First-principles data

Y2RhPt3Al4 (P-4m2, no. 115) by r2SCAN meta-GGA => EFG tensor eigenvalue Vzz for Y 3.50 ×10²¹ V/m², ηQ(Y) 0.04, EFG tensor eigenvalue Vzz for Rh 3.55 ×10²¹ V/m², ηQ(Rh) 0.00
Pd5Pt2Zn4 (C2/m, no. 12) by r2SCAN meta-GGA => N_4d(EF) of Pd in states/(eV·Pd atom) 0.30, N_5d(EF) of Pt in states/(eV·Pt atom) 0.36, N_3d(EF) of Zn in states/(eV·Zn atom) 0.007
ZnHg4Se5 (I-4m2), on the lattice of CdHg4Se5 by DFT (PBEsol) => computed band gap 0.00 eV
Ba7In2SbN2 (Cmmm, no. 65) by r2SCAN+rVV10 => N_5d(EF) of Ba in states/(eV·Ba atom) 0.26, N_5s(EF) of In in states/(eV·In atom) 0.005, N_5p(EF) of In in states/(eV·In atom) 0.72, N_5s(EF) of Sb in states/(eV·Sb atom) 0.004, N_5p(EF) of Sb in states/(eV·Sb atom) 0.036, N_2p(EF) of N in states/(eV·N atom) 0.077
KEu(SeO4)2 (P-1, no. 2) by r2SCAN meta-GGA => saturation magnetization 0.39 T
Ga3AlPAs3 (R3m, no. 160), at 4 GPa by r2SCAN meta-GGA => lowest zone-center optical phonon frequency (negative if imaginary) 52.54 cm⁻¹
Cd4S2SeTe (Cm, no. 8) by r2SCAN meta-GGA (remark: doubtful) => static k value 9.9
C11H16Cl2N2O2Zn (P-1, no. 2) by r2SCAN+rVV10 => effective hole mass 4° away from the [110] direction 3.0 m₀, effective mass of holes at 4° to the ab-plane normal 9.8 m₀